First-principles data

| formula | space group | theory | result |
|---|---|---|---|
| CuHg2InTeS3 | #1 | LDA | volume of the unit cell 194.8 Å³; number of formula units Z 1 |
| pyrite-type OsS2 | Pa-3 | LDA | volume of the unit cell (12 atoms) 173.2 Å³ |
| ScTe2 | #164 | r²SCAN+rVV10 | volume of the unit cell (3 atoms) 90.66 Å³; volume per atom 30.22 Å³ |
| Rb2YScSe4 | P2/m | SevenNet-0 (machine-learned potential) | volume of the unit cell 238.8 Å³; number of atoms in the cell 8 |
| n = 3 Ruddlesden–Popper Sr4Ti3O10 | - | HSE06 | volume of the unit cell (Z = 2) 425.7 Å³ |
| CsSrBi | #129 | r²SCAN+rVV10 | volume of the unit cell (6 atoms) 294.9 Å³ |
| corundum-type dititanium trioxide | #167 | SevenNet-l3i5 (machine-learned potential) | volume of the unit cell (hexagonal axes, Z = 6) 316.5 Å³; volume per atom 10.55 Å³ |
| HfCr6Ga6 | #44 | r2SCAN | volume of the unit cell (Z = 2) 403.0 Å³ |
| Sr3Lu4O9 | #155 | HSE06 | volume of the unit cell (hexagonal axes, Z = 3) 744.3 Å³ |
| NbBe4Si | #187 | r2SCAN | volume of the unit cell 62.70 Å³; number of formula units Z 1 |
| Nd4Rh7Bi6 | #229 | r2SCAN | volume of the unit cell 743.6 Å³; number of atoms in the cell 34 |
| orthorhombic sodium borofluoride | - | PBE | volume of the unit cell (24 atoms) 308.7 Å³ |
| PbHfCl6 | #148 | r²SCAN+rVV10 | volume of the unit cell (hexagonal axes, Z = 3) 655.0 Å³ |
| Co2NiRuSi8 | I4/mmm | GFN1-xTB (tight binding) | volume of the unit cell (24 atoms) 352.3 Å³ |
| LiIr | #187 | r2SCAN | volume of the unit cell 26.62 Å³; number of atoms in the cell 2 |
| NaAlTe2 | I4/mcm | r2SCAN | volume of the unit cell (16 atoms) 470.9 Å³; volume per atom 29.43 Å³ |
| HfTiMnNi | #99 | AM05 | volume of the unit cell (Z = 1) 56.39 Å³ |
| vanadium(IV) selenide | #187 | r²SCAN+rVV10 | volume of the unit cell (Z = 4) 246.4 Å³ |
| rock-salt cadmium monoxide | - | PBEsol | volume of the unit cell 104.3 Å³; number of atoms in the cell 8 |
| Zr2BTe | #194 | r2SCAN | volume of the unit cell (8 atoms) 155.3 Å³ |
| AlZr3N5 | #63 | r2SCAN | volume of the unit cell 410.0 Å³; number of atoms in the cell 36; volume per atom 11.39 Å³ |
| K2TaNbO6 | Fm-3m | PBEsol | volume of the unit cell (40 atoms) 506.4 Å³; volume per atom 12.66 Å³ |
| IrAl2 | #225 | LDA | volume of the unit cell (Z = 4) 195.6 Å³ |
| TiCo4Al3 | #139 | SevenNet-l3i5 (machine-learned potential) | volume of the unit cell (Z = 2) 192.4 Å³ |
| Ag2CdSnS3Se | #8 | HSE06 | volume of the unit cell (16 atoms) 409.0 Å³ |
| PbSnSTe | R3m | PBEsol | volume of the unit cell (hexagonal axes) 336.4 Å³; number of atoms in the cell 12 |
| WMo | #65 | EAM (force field) | volume of the unit cell 189.2 Å³; number of formula units Z 6 |
| C36 NbCo2 | #194 | PBEsol | volume of the unit cell 292.3 Å³; number of formula units Z 8 |
| ordered Sn0.2Si0.8C | #119 | r2SCAN | volume of the unit cell 226.8 Å³; number of atoms in the cell 20 |
| Fe7(BF4)2F19 | #148 | r²SCAN+U | volume of the unit cell (hexagonal axes, Z = 3) 1361 Å³; volume per atom 12.60 Å³ |
| GdSeF | P4/nmm | SevenNet-l3i5+D3(BJ) (machine-learned potential) | volume of the unit cell (Z = 2) 108.6 Å³ |
| Ca4Ni | #221 | r²SCAN-L | volume of the unit cell 170.6 Å³; number of formula units Z 1 |